Simulation summary

DFT-r2SCAN predicts that rhombohedral TiNbC (space group #160) has a total magnetic moment of 0.00 μB/formula unit.